First-principles data

1. Zr2Si (211) (I4/mcm)/PtSi (101) (Pnma) junction: r²SCAN+rVV10 work of separation W_sep 3.49 J m⁻², minimum interfacial distance 2.50 Å, interfacial contact potential -0.998 eV
2. Au9Ti24N16 [Cm], (001) surface: DFT (r2SCAN) (remark: on the Au2Ti side of (001), next to Ti) r2SCAN energy of H2O fragments coadsorbed on neighboring sites -1.35 eV
3. CaCuIrSi2 [I-4m2, tetragonal]: MACE-MPA-0 (machine-learned potential) (remark: without LO-TO splitting) highest optical phonon frequency at Γ 343 1/cm
4. LaGaBi2 [P6/mmm]: r²SCAN+rVV10 average on-site force constant of La 90 N/m, average on-site force constant of Ga 85 N/m, average on-site force constant of Bi 74 N/m
5. FNSi [Pmn2_1, orthorhombic]: r²SCAN+rVV10 rms displacement of Si along the a axis at 298 K 0.054 Å, r.m.s. amplitude of vibration of silicon parallel to the b axis at 298 K 0.101 Å, root-mean-square displacement of silicon along the c axis at 298 K 0.058 Å, rms displacement of N along the a axis at 298 K 0.057 Å, r.m.s. amplitude of vibration of nitrogen parallel to the b axis at 298 K 0.116 Å, root-mean-square displacement of nitrogen along the c axis at 298 K 0.060 Å
6. F3LiMoNa2O3 [R3, rhombohedral]: DFT-PBEsol theoretical band gap 3.93 eV
7. Sn2AsP [R-3m]: DFT (r2SCAN) Bader partial charge averaged over Sn sites 0.83 e, Bader partial charge averaged over As sites -0.76 e, Bader partial charge averaged over P sites -0.91 e
8. ilmenite-type O3SiZn, electrons in the conduction band: r²SCAN with spin–orbit coupling absolute Seebeck coefficient S(T = 900 K) at doping level N = 1e+18 cm⁻³ -508 μV/K, absolute Seebeck coefficient S(T = 900 K) at doping level N = 1e+19 cm⁻³ -312 μV/K, absolute Seebeck coefficient S(T = 900 K) at doping level N = 1e+20 cm⁻³ -136 μV/K